compound; space group; system; method; remark; result
La3Mg3IrPt2; P-62m; -; DFT (r2SCAN); -; "bandwidth of hyperbolic dispersion 0.00 eV; average interband contribution to Im(ε) in the 800–2500 nm range 42"
Sr3Bi2O8; R-3m; -; DFT (r2SCAN); -; electron effective mass m* 0.33 mₑ
YSeO3F(001); No. 14; 10.6 Å slab; hybrid DFT (HSE06); -; specific surface energy 0.5 J m⁻²
BaMgO2; Cmcm; Ba vacancy; r2SCAN with HSE06 band edges; further charges may be stable; "zero-phonon line (ZPL) for electron capture at q = -1 3.47 eV; relaxation energy for electron capture in charge state -1 0.89 eV; average phonon energy ⟨ħω⟩ for electron trapping at a defect of charge -1 48 meV; Huang–Rhys factor (lower bound) for electron capture in the -1 charge state 18.4; classical energy barrier to non-radiative electron capture by the defect in charge state -1 1.88 eV; emission maximum assuming radiative electron capture by a center of charge -1 2.58 eV"
GaSrAsO; No. 186; temperature: 300, mass of: O, mass: 64.0; Boltzmann equation in r2SCAN, with O's mass set to 64; -; "off-diagonal share of the phonon thermal conductivity at 300 K from r2SCAN Boltzmann transport with one atomic species assigned a different mass 0.84 %; four-phonon scattering fraction for heat-carrying modes at 300 K from the Boltzmann transport equation with r2SCAN and an altered atomic mass for one element 7.9 %; phonon mean free path at 50% cumulative lattice thermal conductivity at 300 K (BTE, r2SCAN, one element's mass changed) 24.4 nm; lattice thermal conductivity along the a axis at 300 K from the Boltzmann transport equation in r2SCAN with the atomic mass of one element changed 9.30 W m-1 K-1; b-axis lattice thermal conductivity at 300 K (BTE, r2SCAN) with the atomic mass of one element changed 9.30 W m-1 K-1; phonon thermal conductivity in the c direction at 300 K from the BTE with r2SCAN force constants and one element assigned a different mass 4.15 W m-1 K-1"
RuVAs; No. 216; -; DFT (r2SCAN); signs depend on the cell's orientation; Pockels coefficient r41 -1.10 pm/V
NaHfSe2; P-3m1; -; derived from ABINIT (r2SCAN) and from the RPA on formation and cohesion (on r2SCAN's orbitals); -; discrepancy in energy of formation between the random-phase approximation and the exchange-correlation functional 0.038 eV/atom
GaFeCsF6; No. 5; -; hybrid DFT (HSE06); -; largest unsigned sphere-projected magnetic moment among iron sites 3.51 Bohr magnetons